First-principles data

Crystal  Space group  System  Method  Remark  Result
AgZn2MnSe4  I-42m  -  r2SCAN  -  resistivity times mean free path along worst axis 60.7 ×10⁻¹⁶ Ω m²; spin polarisation of current 100 %
Mn6RuPt  P4/mmm  -  r2SCAN  -  interband ε2 (0.5 eV) 27; interband ε2 (0.75 eV) 26; interband ε2 (1 eV) 26; interband ε2 (1.25 eV) 36; interband ε2 (1.5 eV) 38; interband ε2 (2 eV) 29
wurtzite zinc selenide  P63mc  conduction electrons  PBEsol on HSE06 bands  -  drift mobility at 300 K (a) 740 cm²/(V s); drift mobility at 300 K (c) 840 cm²/(V s)
Cd2ZnS3  Imm2  S vacancy, site 2b at 0 0.5 0.72  r2SCAN with HSE06 band edges  further charges may be stable  zero phonon line (electron capture at charge +1) 1.29 eV; relaxation energy (electron capture at charge +1) 0.89 eV; mean phonon energy (electron capture at charge +1) 16 meV; lower bound on the Huang Rhys factor (electron capture at charge +1) 56.5; classical barrier to nonradiative capture (electron capture at charge +1) 0.04 eV
scandium dioxide  C2/m  +3% axial strain along [100] at fixed cross-section  HSE06+BSE  -  binding energy of the lowest direct exciton 0.794 eV; energy of the lowest bright exciton 4.476 eV; refractive index at 589 nm with excitons 2.172
SiS2F12  R-3  -  optB86b-vdW  -  formation energy -2.22 eV/atom
Li6VCl8  Fm-3m  -  r2SCAN with spin–orbit coupling  -  orbital moments (spins along c, V) -0.022 μB; orbital moments (spins along a, V) -0.022 μB
CdZn2S3  P63mc  -  PBEsol  without LO-TO splitting  highest zone-center phonon 342 cm-1
Zr2TiPd3Zn6  Imm2  -  SevenNet-0 (machine-learned potential)  -  volume 16.0 Å³/atom
Hf4CoNiP2  Pm  -  r2SCAN  -  elastic constant (C11) 330 GPa; elastic constant (C12) 114 GPa; elastic constant (C13) 93.4 GPa; elastic constant (C22) 280 GPa; elastic constant (C23) 128 GPa; elastic constant (C33) 256 GPa
ordered Ba0.5Ca0.5AuAs0.75P0.25  Cm  at 2 GPa  GAM  -  theoretical band gap 0.00 eV
BaInGeF  P4/nmm  electrons  r2SCAN with spin–orbit coupling  The undoped crystal's own electrons and holes change the coefficient by 10 μV/K or more up to 10²⁰ per cm³ at 300 K, up to 10²⁰ at 600 K and up to 10²¹ at 900 K, and the second set's often at heavier doping and lower temperature too. Those values, of which some even have their sign reversed, hang on the overlap, and on giving electrons and holes the same relaxation time. r2SCAN can close a real gap. HSE06 gives these bands no gap  Seebeck coefficient at 600 K (doping 1e+18 per cm³) 7 μV/K; Seebeck coefficient at 600 K (doping 1e+19 per cm³) 7 μV/K